* K2Au3 in Immm: r²SCAN volume of the unit cell (10 atoms) 269.8 Å³
* SrLaAgS3 in C2/m: GGA-PBEsol cell volume V 578.4 Å³, number of formula units Z 4
* NbCrGe in P-62m: GGA-PBEsol unit cell volume 128.8 Å³, number of formula units Z 3, volume per atom 14.32 Å³
* hcp Ni: ADP (force field) unit cell volume (2 atoms) 21.90 Å³, volume per atom 10.95 Å³
* Cr5Rh in P4/mmm: r²SCAN unit-cell volume (Z = 1) 79.38 Å³
* YNbO4 in P-4m2: LDA volume of the conventional unit cell 65.15 Å³, number of atoms in the cell 6
* PdIF in Pc: r²SCAN+rVV10 unit cell volume 123.0 Å³, number of atoms in the cell 6
* K2HF in P4/mmm: GGA-PBEsol cell volume (Z = 1) 79.48 Å³, volume per atom 19.87 Å³
* TiCu2 in Cmcm: SevenNet-0 (machine-learned potential) cell volume (Z = 4) 160.4 Å³
* TaF3 in C2/m: r²SCAN+rVV10 unit cell volume 201.3 Å³, number of atoms in the cell 16
* TaIrAl in P-62m: GGA-PBEsol unit-cell volume (Z = 3) 138.2 Å³, volume per atom 15.35 Å³
* TaV2C in I4/mmm: r²SCAN unit-cell volume 100.3 Å³, number of formula units Z 2
* Pb3HfZr2S9 in Cmmm: GGA-PBEsol cell volume V (Z = 2) 736.3 Å³
* TmCu4Cd in F-43m: r²SCAN conventional cell volume (24 atoms) 356.9 Å³
* BiTeI in P-3m1: optB86b-vdW unit cell volume (6 atoms) 229.0 Å³
* MgCdNF in P3m1: GGA-PBEsol unit-cell volume (4 atoms) 61.17 Å³, volume per atom 15.29 Å³
* Sc2NCl2 in R-3m: r²SCAN+rVV10 volume of the conventional unit cell (hexagonal axes, Z = 3) 255.3 Å³
* N3Cl in Cmc21: LDA conventional cell volume 232.5 Å³, number of atoms in the cell 16, volume per atom 14.53 Å³
* MoNi4P in Pmma: r²SCAN unit-cell volume (Z = 4) 271.4 Å³
* Li4AgCl5 in R-3m: GGA-PBEsol unit cell volume (hexagonal axes) 514.1 Å³, number of atoms in the cell 30, volume per atom 17.14 Å³
* Li2RuZn in Pmmm: r²SCAN unit-cell volume 53.64 Å³, number of formula units Z 1, volume per atom 13.41 Å³
* CGe13Si2 in P3m1: GFN1-xTB (tight binding) unit-cell volume 361.2 Å³, number of formula units Z 1, volume per atom 22.58 Å³
* LaLu3S4TeSe in P1: HSE unit cell volume (10 atoms) 291.1 Å³
* rhombohedral Sb in R-3m: vdW-DF3-opt2 unit cell volume (hexagonal axes) 186.7 Å³, number of atoms in the cell 6
* Pb4HgSe5 in I4/mmm: GFN1-xTB (tight binding) volume of the unit cell (Z = 2) 509.6 Å³
* Ga6N5P in P3m1: r²SCAN unit cell volume (Z = 1) 152.2 Å³
* Ta4CN3 in R3m: r²SCAN cell volume V (hexagonal axes) 261.4 Å³, number of formula units Z 3
* Cu4S3I in Pmn21: r²SCAN+rVV10 unit cell volume (Z = 2) 305.9 Å³
* fcc Pd: optB88-vdW cell volume V 61.76 Å³, number of atoms in the cell 4
* InTe in R3m: SevenNet-l3i5+D3(BJ) (machine-learned potential) cell volume V (hexagonal axes, Z = 6) 419.3 Å³
* TiAu2 in I4/mmm: TM conventional cell volume 99.48 Å³, number of atoms in the cell 6, volume per atom 16.58 Å³
* Ru4PdSi5 in P4/mmm: r²SCAN unit-cell volume (Z = 1) 126.8 Å³